Calculated properties

With r²SCAN with HSE06 band edges, we obtain for interstitial O in LaNbO4 (I41/a) an unpaired electron number in the q = +2 state of 0.00, an unpaired electron number in the q = +1 state of 1, an unpaired electron number in the q = 0 state of 0.00 and an unpaired electron number in the q = -2 state of 0.00.
Calculations on Ga vacancy in GaAl3O6 (P-1) with r²SCAN with HSE06 band edges (remark: further charges may be stable) yield an unpaired electron number in the q = +3 state of 0.00, an unpaired electron number in the q = +2 state of 1, an unpaired electron number in the q = +1 state of 4, an unpaired electron number in the q = 0 state of 3, an unpaired electron number in the q = -1 state of 2 and an unpaired electron number in the q = -2 state of 1.
Calculations on N at the S position (N_S) in IrSbS (Pbca) with r²SCAN with HSE06 band edges yield an unpaired electron number in the q = +1 state of 0.00, an unpaired electron number in the q = 0 state of 1 and an unpaired electron number in the q = -1 state of 0.00.
Calculations on an Y interstitial (Y_i) in WYN3 (P2_1/m) with r²SCAN with HSE06 band edges yield an unpaired electron number in the q = +3 state of 0.00, an unpaired electron number in the q = +2 state of 1 and an unpaired electron number in the q = 0 state of 1.
With r²SCAN with HSE06 band edges, we obtain for C at the N position (C_N) in LiN3 (C2/m) (Wyck. 2d, x/a = 0, y/b = 0.5, z/c = 0.5) (remark: further charges may be stable) an unpaired electron number in the q = 0 state of 1 and an unpaired electron number in the q = -1 state of 0.00.
Calculations on O at the S position (O_S) in SiS2 (P2_1/c) (4e site (0.25, 0.14, 0.49)) with r²SCAN+rVV10 with HSE06 band edges yield an unpaired electron number in the q = +1 state of 1 and an unpaired electron number in the q = 0 state of 0.00.
Calculations on F at the O position (F_O) in LiCsSO4 (Pnma) (Wyckoff 4c, x = 0.04, y = 0.25, z = 0.58) with r²SCAN with HSE06 band edges (remark: The perfect crystal gains by a distortion that a defect or a carrier set off in another calculation, so it is probably unstable at 0 K, and these numbers are for the undistorted form) yield an unpaired electron number in the q = +1 state of 0.00, an unpaired electron number in the q = 0 state of 1 and an unpaired electron number in the q = -1 state of 0.00.
With r²SCAN with HSE06 band edges, we obtain for a vacancy on the Sb sublattice (V_Sb) in SnBiSbO6 (P312) (remark: further charges may be stable) an unpaired electron number in the q = 0 state of 1, an unpaired electron number in the q = -1 state of 0.00, an unpaired electron number in the q = -2 state of 1, an unpaired electron number in the q = -3 state of 0.00 and an unpaired electron number in the q = -5 state of 0.00.
Calculations on Fe at the Sc position (Fe_Sc) in Sc2SrO4 (Pnma) (Wyckoff 4c, x = 0.07, y = 0.25, z = 0.39) with r²SCAN with HSE06 band edges (remark: further charges may be stable) yield an unpaired electron number in the q = +2 state of 3, an unpaired electron number in the q = +1 state of 4, an unpaired electron number in the q = 0 state of 5 and an unpaired electron number in the q = -1 state of 4.
With r²SCAN+rVV10 with HSE06 band edges, we obtain for Cl vacancy in Na3DyCl6 (P21/c) (site 4e at 0.25 0.69 0.42) an unpaired electron number in the q = +1 state of 0.00, an unpaired electron number in the q = 0 state of 1 and an unpaired electron number in the q = -1 state of 0.00.
Calculations on La at the Sr position (La_Sr) in scheelite-type MoSrO4 with r²SCAN with HSE06 band edges (remark: further charges may be stable) yield an unpaired electron number in the q = +1 state of 0.00 and an unpaired electron number in the q = 0 state of 1.
With r²SCAN with HSE06 band edges, we obtain for a vacancy on the B sublattice (V_B) in BeNa2B2O5 (C2/c) an unpaired electron number in the q = +2 state of 1, an unpaired electron number in the q = +1 state of 0.00, an unpaired electron number in the q = 0 state of 1, an unpaired electron number in the q = -1 state of 0.00, an unpaired electron number in the q = -2 state of 1 and an unpaired electron number in the q = -3 state of 0.00.
Calculations on La on Sr's site in SrGa2Si2O8 (C2/c) with r²SCAN with HSE06 band edges yield an unpaired electron number in the q = +1 state of 0.00, an unpaired electron number in the q = 0 state of 1 and an unpaired electron number in the q = -1 state of 0.00.
Calculations on a vacancy on the Be sublattice (V_Be) in ZnBeGe2As4 (I-42m) with r²SCAN with HSE06 band edges (remark: further charges may be stable) yield an unpaired electron number in the q = -1 state of 1.
With r²SCAN+rVV10 with HSE06 band edges, we obtain for Cl at the O position (Cl_O) in αII-VO5P (Wyckoff 2c, x = 0.25, y = 0.25, z = 0.75) (remark: further charges may be stable) an unpaired electron number in the q = +1 state of 0.00 and an unpaired electron number in the q = 0 state of 1.
With r²SCAN+rVV10 with HSE06 band edges, we obtain for Al at the Ge position (Al_Ge) in Rb2GeS3 (C2/m) an unpaired electron number in the q = +1 state of 0.00, an unpaired electron number in the q = 0 state of 1 and an unpaired electron number in the q = -1 state of 0.00.